Q: What does crystal optics for second-harmonic generation (r²SCAN's bands, shifted to HSE06's gap) give for GaS2SbSe (Cmc21) (wavelength: 2090)?
A: The spatial walk-off in the optimum phase-matching direction for SHG of 2090 nm light is 10.2 degrees, the Δn(2090 nm) is 0.492 and the short-wavelength phase-matching limit of the SHG output is 594 nm.